Computed values

Calculations on Cs2Ce2ZrSe6 (space group C2/m) with r2SCAN+rVV10 yield a largest spin magnetic moment in an atom-centered sphere of 1.01 μ_B.
Calculations on Mn3Nb6O11 (space group P-3m1) with r2SCAN+U yield a largest spin magnetic moment in an atom-centered sphere of 4.21 μ_B.
With DFT (r2SCAN), we obtain for SrFeGe3 (space group I4mm) a largest spin magnetic moment in an atom-centered sphere of 2.21 μ_B.
Calculations on palladium chromium telluride (PdCrTe6) (space group #2) with r2SCAN+rVV10 yield a largest spin magnetic moment in an atom-centered sphere of 2.79 μ_B.
Calculations on iron antimonide (Fe2Sb) (space group #129) with DFT (r2SCAN) yield a largest spin magnetic moment in an atom-centered sphere of 2.87 μ_B.
With DFT (r2SCAN), we obtain for barium nickel nitride (BaNiN) (space group #62) a largest spin magnetic moment in an atom-centered sphere of 0.49 μ_B and an E(best non-AM order) − E(best AM order) of -24 meV per magnetic atom.
With DFT (r2SCAN), we obtain for ordered HfCoIrGa0.5Al0.5 (space group #115) a largest spin magnetic moment in an atom-centered sphere of 1.45 μ_B, a mean spin-splitting energy over the uppermost 1 eV of the occupied bands of 0.022 eV, a splitting between spin-up and spin-down bands averaged over the bottom 1 eV of empty states of 0.033 eV and an E(best non-AM order) − E(best AM order) of -1.8 meV per magnetic atom.
With r2SCAN+rVV10, we obtain for vanadium molybdenum telluride (VMo2Te6) (space group #12) a largest spin magnetic moment in an atom-centered sphere of 1.90 μ_B.